First-principles data

According to r2SCAN meta-GGA, BaMgIn₂Al [I4̄m2, No. 119] has a volume of the unit cell (Z = 2) of 279.2 Å³ and a volume per atom of 27.92 Å³.
According to DFT (PBEsol), K2TaPO6 [Fm-3m] has a unit cell volume of 419.8 Å³ and a number of atoms in the cell of 40.
At the vdW-DF-C09 level, Sr₂SiO₄ [I4/mmm, No. 139] shows a cell volume of 168.0 Å³ and a number of formula units Z of 2.
At the r²SCAN+rVV10 level, (SF₂)(N₃S₃F₃) [P1, No. 1] shows a cell volume (Z = 1) of 196.9 Å³ and a volume per atom of 16.41 Å³.
According to vdW-DF, Mg8SiGe3 [Pm-3m] has a unit cell volume of 272.2 Å³ and a number of formula units Z of 1.
At the r²SCAN+rVV10 level, IrSi2 [Fm-3m] shows a unit cell volume of 182.0 Å³ and a number of formula units Z of 4.
According to r2SCAN meta-GGA, NbMo₂N [P4/nmm, No. 129] has a unit cell volume (8 atoms) of 105.7 Å³.
At the HSEsol level, Fe₃CoSn₈ [P422, No. 89] (remark: doubtful: the cell isn't fully relaxed) shows a cell volume V of 231.4 Å³ and a number of atoms in the cell of 12.
According to SevenNet-0 (machine-learned potential), Zr₄CN [P2/c, No. 13] has a unit cell volume of 206.9 Å³, a number of atoms in the cell of 12 and a volume per atom of 17.24 Å³.
According to r²SCAN+D4, C₂H₅OCl [P2₁, No. 4] has a unit cell volume of 200.9 Å³ and a number of formula units Z of 2.
At the HSE06 hybrid DFT level, IrPt [P4/nmm] shows a cell volume V (4 atoms) of 58.32 Å³ and a volume per atom of 14.58 Å³.
At the PET-OMAD-S (machine-learned potential) level, Ge5SSe2Te2 [R3m] shows a volume of the unit cell (hexagonal axes) of 690.5 Å³ and a number of formula units Z of 3.